First-principles data

Compound & Space group & Case & Method & Remark & Result \\
\hline
Li5I4Br & P3m1 & - & r²SCAN+rVV10 & - & V/N 30.5 Å³/atom \\
cubic Y$_{4}$AgIn$_{3}$ & Im$\bar{3}$m & - & r2SCAN & - & V/N 26.0 Å³/atom \\
rhombohedral La$_{3}$YZr$_{4}$O$_{14}$ & R$\bar{3}$m & - & r2SCAN & - & B/G 1.89; v$_{l}$ 7.05 km/s; v$_{t}$ 3.93 km/s; Debye velocity 4.38 km/s; Debye temperature 540 K; lower limit of lattice thermal conductivity 1.4 W/m-K \\
monoclinic Ba$_{3}$Ge$_{2}$N$_{2}$ & P2$_{1}$/m & - & r²SCAN+rVV10 & - & Ba a-axis RMS displacement at 298 K 0.098 Å; r.m.s. amplitude of vibration of barium parallel to the b axis at 298 K 0.103 Å; √⟨u_c²⟩ of Ba at 298 K 0.096 Å; Ge a-axis RMS displacement at 298 K 0.102 Å; r.m.s. amplitude of vibration of germanium parallel to the b axis at 298 K 0.107 Å; √⟨u_c²⟩ of Ge at 298 K 0.101 Å \\
(101) tetragonal Sc$_{4}$GeTe$_{3}$ surface & I4/mmm & terminated by half a layer of ScTe over Te & r2SCAN & - & vacuum work function 3.38 eV \\
monoclinic Hf$_{4}$NbMoC$_{6}$ & C2/m & - & HSE06 & - & formation enthalpy -0.82 eV atom⁻¹ \\
tetragonal RuRh$_{2}$Pt$_{9}$ & P4/mmm & - & r2SCAN & - & total magnetic moment per atom 0.00 μB/atom \\
tetragonal ScZrTaO$_{6}$ & P4$_{2}$nm & biaxially strained by +2.4% in the (001) plane, cell otherwise fixed & MACE-MPA-0+D3(BJ) (machine-learned potential) & - & softest optical mode frequency at q = 0 (negative if unstable) 43.35 cm^-1 \\
gallium mononitride & - & carbon–phosphorus complex (C$_\text{Ga}$–P$_\text{N}$) & HSE06 & C_Ga–P_N(+5) may not be converged; C_Ga–P_N can rearrange into a lower defect & metastable (5+/4+) thermodynamic transition level above the valence band edge 0.78 eV; metastable (5+/4+) thermodynamic transition level below the conduction band edge 2.42 eV \\
CaTi2O5 & Cmcm & - & r2SCAN & - & electron mass parallel to the a-axis 0.92 m_0; conduction-band effective mass along c 1.1 m_0; effective electron mass in the b direction 42 m_0 \\
trigonal La$_{6}$Al$_{2}$GeS$_{14}$ & P3 & holes & r²SCAN + SOC & - & thermopower S with 1e+18 carriers/cm³ at 300 K 495 uV/K; thermopower S with 1e+19 carriers/cm³ at 300 K 301 uV/K; thermopower S with 1e+20 carriers/cm³ at 300 K 139 uV/K; thermopower S with 1e+21 carriers/cm³ at 300 K 43 uV/K \\
trigonal thallium aluminum molybdate & P$\bar{3}$m1 & - & r2SCAN & - & V/N 16.5 Å³/atom \\